Computed values

r²SCAN run on GaPd2Zr2Sb (I-42d), temp. 600 K finished: median free path ℓ of the phonons that carry heat = 33 nm, median phonon group velocity (heat-carrying modes) = 2.6 km/s, median τ of heat-carrying phonons = 9.2 ps
r²SCAN run on GaLaBa (P4/nmm) finished: barium electric field gradient (V_zz) = 5.19 ×10²¹ V/m², barium electric field gradient (EFG) asymmetry parameter = 0.00, modulus of the barium nuclear quadrupole coupling e²Qq/h = 29.6 MHz, position of the highest-frequency peak in the barium NQR spectrum = 14.8 MHz, lanthanum electric field gradient (V_zz) = -4.09 ×10²¹ V/m², lanthanum electric field gradient (EFG) asymmetry parameter = 0.00
r²SCAN run on Ir2K3O6 (R-3) finished: Bader partial charge averaged over K sites = 0.86 e, Bader partial charge averaged over Ir sites = 1.77 e, Bader partial charge averaged over O sites = -1.02 e
r²SCAN run on ZnSeO3 (zinc selenite) (Pbca) finished: one-dimensional rms displacement of Zn atoms at 0 K = 0.045 angstrom, one-dimensional rms displacement of Se atoms at 0 K = 0.039 angstrom, one-dimensional rms displacement of O atoms at 0 K = 0.061 angstrom